| Crystal | Space group | Method | Result |
|---|---|---|---|
| cerium tritelluride (CeTe3) | Cmcm, no. 63 | r2SCAN+D4 | volume of the conventional unit cell 508.2 Å³; number of atoms in the cell 16; volume per atom 31.76 Å³ |
| magnesioferrite (magnesium ferrite) | - | DFT (r2SCAN) | unit cell volume 602.0 Å³; number of formula units Z 8 |
| tantalum diboride (TaB2) | P6_3/mmc, no. 194 | DFT-PBEsol | unit cell volume (Z = 4) 115.6 Å³; volume per atom 9.631 Å³ |
| PdW4V5 | P4/mmm, no. 123 | DFT (r2SCAN) | cell volume V (Z = 1) 144.7 Å³ |
| C14H14Cl2CuN2O | P21 | r2SCAN+rVV10 | cell volume V (Z = 2) 694.3 Å³ |
| β-trigermanium tetranitride | - | DFT (r2SCAN) | conventional cell volume 172.6 Å³; number of atoms in the cell 14 |
| IrNaTe2 | R3m, no. 160 | DFT (r2SCAN) | volume of the conventional unit cell (hexagonal axes, Z = 3) 310.4 Å³ |
| NbIr2RuO8 | Cmm2, no. 35 | DFT-PBE | cell volume 268.3 Å³; number of atoms in the cell 24; volume per atom 11.18 Å³ |